First-principles data

Calculations on ZnO-SnO2-MgO glass (39 mol% SnO2 and 21 mol% MgO, balance ZnO) with r2SCAN+rVV10 (remark: a learned potential made the glass) yield a harmonic specific heat at 500 K of 0.539 J/(g K) and a harmonic specific heat at 600 K of 0.556 J/(g K). Calculations on Sr-site Li (LiSr) in cubic Sr6SnO8 [Fm-3m, no. 225] with r2SCAN with HSE06 band edges (remark: further charges may be stable) yield a no. of unpaired electrons for defect charge +1 of 0.00, a no. of unpaired electrons for defect charge 0 of 1 and a no. of unpaired electrons for defect charge -1 of 0.00.